DFT results

Calculations on Sr2PI (space group R-3m) with r2SCAN + spin-orbit coupling yield a SOC-induced valence-band spin splitting of 0.00 meV, an α (VB spin splitting) of 0.00 eV Å, a conduction-band spin splitting of 0.00 meV and a coefficient α of the linear-in-k spin splitting in the conduction band of 0.00 eV Å.

Calculations on S (space group C2) with r2SCAN + spin-orbit coupling yield a SOC-induced valence-band spin splitting of 0.00 meV and a conduction-band spin splitting of 0.00 meV.

Calculations on GeS (space group I4/m) with r2SCAN + spin-orbit coupling yield a SOC-induced valence-band spin splitting of 0.00 meV, an α (VB spin splitting) of 0.00 eV Å, a conduction-band spin splitting of 0.00 meV and a coefficient α of the linear-in-k spin splitting in the conduction band of 0.00 eV Å.

Calculations on K2Ag2SrCl6 (space group C2/m) with r2SCAN + spin-orbit coupling yield a SOC-induced valence-band spin splitting of 0.00 meV, an α (VB spin splitting) of 0.00 eV Å, a conduction-band spin splitting of 0.00 meV and a coefficient α of the linear-in-k spin splitting in the conduction band of 0.00 eV Å.

With r2SCAN + spin-orbit coupling, we obtain for FrTl3Cl8 (space group P-3m1) a SOC-induced valence-band spin splitting of 0.00 meV, an α (VB spin splitting) of 0.00 eV Å, a conduction-band spin splitting of 0.00 meV and a coefficient α of the linear-in-k spin splitting in the conduction band of 0.00 eV Å.

Calculations on C12H16O6 (space group P-1) with r2SCAN + spin-orbit coupling yield a SOC-induced valence-band spin splitting of 0.00 meV, an α (VB spin splitting) of 0.00 eV Å, a conduction-band spin splitting of 0.00 meV and a coefficient α of the linear-in-k spin splitting in the conduction band of 0.00 eV Å.

With r2SCAN + spin-orbit coupling, we obtain for IrBr3 (space group C2/m) a SOC-induced valence-band spin splitting of 0.00 meV, an α (VB spin splitting) of 0.00 eV Å, a conduction-band spin splitting of 0.00 meV and a coefficient α of the linear-in-k spin splitting in the conduction band of 0.00 eV Å.

With r2SCAN + spin-orbit coupling, we obtain for Sc2IBr2 (space group C2/m) a SOC-induced valence-band spin splitting of 0.00 meV, an α (VB spin splitting) of 0.00 eV Å, a conduction-band spin splitting of 0.00 meV and a coefficient α of the linear-in-k spin splitting in the conduction band of 0.00 eV Å.

Calculations on Sb2TeS5 (space group Cmcm) with r2SCAN + spin-orbit coupling yield a SOC-induced valence-band spin splitting of 0.00 meV, an α (VB spin splitting) of 0.00 eV Å, a conduction-band spin splitting of 0.00 meV and a coefficient α of the linear-in-k spin splitting in the conduction band of 0.00 eV Å.

With r2SCAN + spin-orbit coupling, we obtain for PdSeS (space group P212121) a SOC-induced valence-band spin splitting of 0.00 meV, an α (VB spin splitting) of 0.07 eV Å and a conduction-band spin splitting of 9 meV.

With r2SCAN + spin-orbit coupling, we obtain for La2CdCl8 (space group C2/m) a SOC-induced valence-band spin splitting of 0.00 meV, an α (VB spin splitting) of 0.00 eV Å, a conduction-band spin splitting of 0.00 meV and a coefficient α of the linear-in-k spin splitting in the conduction band of 0.00 eV Å.

Calculations on C5H3Ag2N2O5V (space group P-1) with r2SCAN + spin-orbit coupling yield a SOC-induced valence-band spin splitting of 0.00 meV, an α (VB spin splitting) of 0.00 eV Å, a conduction-band spin splitting of 0.00 meV and a coefficient α of the linear-in-k spin splitting in the conduction band of 0.00 eV Å.

With r2SCAN + spin-orbit coupling, we obtain for K2LaAcS4 (space group P2/m) a SOC-induced valence-band spin splitting of 0.00 meV, an α (VB spin splitting) of 0.00 eV Å, a conduction-band spin splitting of 0.00 meV and a coefficient α of the linear-in-k spin splitting in the conduction band of 0.00 eV Å.

With r2SCAN + spin-orbit coupling, we obtain for Cs2AsS5 (space group P-1) a SOC-induced valence-band spin splitting of 0.00 meV, an α (VB spin splitting) of 0.00 eV Å, a conduction-band spin splitting of 0.00 meV and a coefficient α of the linear-in-k spin splitting in the conduction band of 0.00 eV Å.

Calculations on LiAl(PO4)(OH) (space group P-1) with r2SCAN + spin-orbit coupling yield a SOC-induced valence-band spin splitting of 0.00 meV, an α (VB spin splitting) of 0.00 eV Å, a conduction-band spin splitting of 0.00 meV and a coefficient α of the linear-in-k spin splitting in the conduction band of 0.00 eV Å.

With r2SCAN + spin-orbit coupling, we obtain for CsZnF3 (space group P63/mmc) a SOC-induced valence-band spin splitting of 0.00 meV, an α (VB spin splitting) of 0.00 eV Å, a conduction-band spin splitting of 0.00 meV and a coefficient α of the linear-in-k spin splitting in the conduction band of 0.00 eV Å.